Simulation summary

Task: estimate the r2SCAN result for orthorhombic LiAg3O2 in Ibam.
Answer: entropy of lattice vibrations at 50 K 28.8 J/(mol K), entropy of lattice vibrations at 100 K 70.2 J/(mol K), entropy of lattice vibrations at 200 K 134.4 J/(mol K), entropy of lattice vibrations at 298 K 183.0 J/(mol K), entropy of lattice vibrations at 600 K 279.6 J/(mol K) and entropy of lattice vibrations at 1000 K 354.0 J/(mol K)

Task: estimate the r2SCAN+rVV10 result for Cu2MnSnTe2Se2 in C2.
Answer: entropy of lattice vibrations at 50 K 54.4 J/(mol K), entropy of lattice vibrations at 100 K 133.6 J/(mol K), entropy of lattice vibrations at 200 K 249.6 J/(mol K), entropy of lattice vibrations at 298 K 324.8 J/(mol K), entropy of lattice vibrations at 600 K 460.8 J/(mol K) and entropy of lattice vibrations at 1000 K 562.4 J/(mol K)

Task: estimate the a learned potential, harmonic, at constant volume, without any electrons' part, on a structure that the potential relaxed and DFT didn't result for monoclinic Pb7Sb2F20 in C2/m.
Answer: MLIP harmonic C_V(298 K) 664 J/(mol K)

Q: What does r2SCAN give for TlCu3S3 in Pm-3n?
A: The energy above the hull (EAH) is 4 meV/atom, the cohesive energy of the solid is 3.56 eV per atom, the density of states at the Fermi level is 0.64 per eV per atom, the unrenormalised electronic heat capacity coefficient is 10.50 mJ/(mol K²), the density ρ is 6.11 g/cm3 and the ΔE_f with SOC is -0.306 eV per atom.

Q: What does PBEsol+DMFT give for Zr2MnZn3 in R-3m?
A: The Sommerfeld coefficient γ is 24.612 mJ/(mol K²).

Task: estimate the r2SCAN+rVV10 result for Pd2RhSe6 in C2/m.
Answer: energy above the hull (EAH) 59 meV/atom, cohesive energy of the solid 3.77 eV per atom, density of states at the Fermi level 0.25 per eV per atom, unrenormalised electronic heat capacity coefficient 5.40 mJ/(mol K²) and density ρ 6.80 g/cm3

Task: estimate the r2SCAN result for Zr3Co6Ge2 in Im-3m.
Answer: energy above the hull (EAH) 74 meV/atom, cohesive energy of the solid 5.22 eV per atom, density of states at the Fermi level 0.76 per eV per atom, unrenormalised electronic heat capacity coefficient 19.6 mJ/(mol K²) and density ρ 8.08 g/cm3

Q: What does r2SCAN+rVV10, harmonic give for LiNb2Se4 in P-3m1?
A: The highest phonon frequency calculated with r2SCAN is 317 cm⁻¹, the r2SCAN vibrational entropy at 298 K is 211.4 J/(mol K) and the ω of the most imaginary phonon mode (vdW-corrected r2SCAN, negative, 0 if absent) is 0 cm⁻¹.